Simulation summary

r2SCAN run on YRuZn₂ (space group P2₁/m) finished: first-neighbor distance r(Zn–Zn) = 2.53 Å, shortest Ru–Zn bond length = 2.61 Å, shortest Y–Ru bond length = 2.70 Å
r2SCAN run on Mn24Al5 (space group I-43m) finished: first-neighbor distance r(Mn–Mn) = 2.31 Å, shortest Mn–Al bond length = 2.68 Å
r²SCAN+rVV10 run on PdGeBi (space group C2/m) finished: shortest Pd–Ge bond length = 2.50 Å, shortest Pd–Bi bond length = 2.86 Å
r2SCAN run on Sr₂Cu₂Ga₃ (space group C2/m) finished: shortest Cu–Ga bond length = 2.49 Å, first-neighbor distance r(Ga–Ga) = 2.50 Å, shortest Sr–Cu bond length = 3.13 Å
r²SCAN+rVV10 run on Cs₂Ac₂PaSe₆ (space group C2/m) finished: shortest Pa–Se bond length = 2.88 Å, shortest Ac–Se bond length = 3.10 Å, shortest Cs–Se bond length = 3.63 Å
r2SCAN run on Sc6RhZn2 (space group Immm) finished: first-neighbor distance r(Zn–Zn) = 2.35 Å, shortest Sc–Rh bond length = 2.67 Å, shortest Sc–Zn bond length = 2.70 Å
r²SCAN+rVV10 run on Rb₂SrMgBi₂ (space group Pmc2₁) finished: shortest Mg–Bi bond length = 3.01 Å, shortest Sr–Bi bond length = 3.40 Å, shortest Rb–Bi bond length = 3.54 Å
r²SCAN+rVV10 run on RbNaBeI₄ (space group P2₁/m) finished: shortest Be–I bond length = 2.40 Å, shortest Na–I bond length = 3.12 Å, shortest Rb–I bond length = 3.57 Å